First-principles data

- Pa(SeO3)2F (space group C2/c): r2SCAN meta-GGA heat of formation -2.02 eV/atom
- CaAu3Ga4 (space group P4/mmm): r2SCAN meta-GGA Ca-site V_zz 2.45 ×10²¹ V/m², (V_xx − V_yy)/V_zz at the Ca site 0.00, magnitude of C_Q(Ca) 2.41 MHz, highest Ca NQR frequency 0.517 MHz, Ga-site V_zz -1.18 ×10²¹ V/m², (V_xx − V_yy)/V_zz at the Ga site 0.98